Simulation summary

Formula; Symmetry; Theory; Result
orthorhombic Bi₂GaReO₈; Amm2; r2SCAN; "optical dielectric constant 3.74; min ω_opt(Γ) -99 cm^-1; wavenumber of the highest vibrational mode at the Brillouin zone center with TO–LO splitting 993 cm^-1"
P2Se2S; P1; r2SCAN; optical dielectric constant 6.63
monoclinic ScMoO₄; C2/m; r2SCAN; "optical dielectric constant 6.47; min ω_opt(Γ) 39 cm^-1; wavenumber of the highest vibrational mode at the Brillouin zone center with TO–LO splitting 871 cm^-1; average frequency of the IR-active modes 45 cm^-1"
Tl2CdSiTe4; I-42m; r2SCAN; optical dielectric constant 10.61
orthorhombic LiBe₃AlS₅; Pna2₁; r2SCAN; "optical dielectric constant 4.63; min ω_opt(Γ) 75 cm^-1; wavenumber of the highest vibrational mode at the Brillouin zone center with TO–LO splitting 640 cm^-1; average frequency of the IR-active modes 454 cm^-1"
tetragonal Ga₆Ge₂SiS₃; I-42d; r2SCAN; "optical dielectric constant 10.80; min ω_opt(Γ) 55 cm^-1; wavenumber of the highest vibrational mode at the Brillouin zone center with TO–LO splitting 401 cm^-1"
rhombohedral BaTiF₆; R-3m; r2SCAN; "optical dielectric constant 2.53; min ω_opt(Γ) -38 cm^-1; wavenumber of the highest vibrational mode at the Brillouin zone center with TO–LO splitting 686 cm^-1"
orthorhombic La₃GaO₆; Cmc2₁; HSE06; "optical dielectric constant 3.78; min ω_opt(Γ) 66 cm^-1; wavenumber of the highest vibrational mode at the Brillouin zone center with TO–LO splitting 651 cm^-1"